theta-TaN (P-6m2), dilute Cu solute by r2SCAN (remark: it replaces Ta) → dissolution enthalpy under solute-saturated conditions 2.68 eV, volume change ΔV -1.8 Å³ per solute atom